{"formula": "ZnGaON", "sg": "Pca21", "xc": "r2SCAN", "mean electron effective mass [electron masses]": 0.20}
{"formula": "Ag₆InF₁₂", "sg": "R3̄", "xc": "r2SCAN", "mean electron effective mass [electron masses]": 8.00}